First-principles data

compound, symmetry, method, result
ZrW₇, "Im3̄m, no. 229", r2SCAN, shear modulus 127 GPa; Young's modulus 332 GPa
Mg₈In₂Ga, "Immm, no. 71", r2SCAN, shear modulus 19.5 GPa; Young's modulus 50.9 GPa; Poisson ratio 0.31; density 3.38 g/cm³; hydrostatic bulk modulus 44.1 GPa; universal anisotropy index 0.95